| Formula | Case | Functional | Remark | Result |
|---|---|---|---|---|
| amorphous Hf–Si–O (16.7 at.% Hf, 16.7 at.% Si and 66.7 at.% O) | H on the O site (HO), site-averaged | HSE | this method missed its lab check; a learned potential made the glass | vertical level above valence band (charge 0 to +1) 2.93 eV; vertical level below conduction band (charge 0 to +1) 3.01 eV; vertical level above valence band (charge 0 to -1) 5.96 eV; vertical level below conduction band (charge 0 to -1) -0.04 eV; vertical level above valence band (charge -1 to 0) 2.71 eV; vertical level below conduction band (charge -1 to 0) 3.23 eV |
| amorphous Ta–O (28.6 at.% Ta and 71.4 at.% O) | Sn on the Ta site (SnTa), site-averaged | HSE | this method missed its lab check; a learned potential made the glass | vertical level above valence band (charge 0 to -1) 2.76 eV; vertical level below conduction band (charge 0 to -1) 2.09 eV; vertical level above valence band (charge -2 to -1) 2.89 eV; vertical level below conduction band (charge -2 to -1) 2.02 eV; vertical level above valence band (charge -3 to -2) 1.70 eV; vertical level below conduction band (charge -3 to -2) 3.18 eV |